DFT results

CaRh6As4 (space group No. 187)
functional: r2SCAN
max. phonon frequency: 269 1/cm
average phonon frequency: 168 1/cm
first-moment Debye temperature: 321 K
maximum phonon gap: 0 1/cm
zero-point vibrational energy: 31.2 meV per atom
isochoric specific heat capacity (298 K): 0.270 J g⁻¹ K⁻¹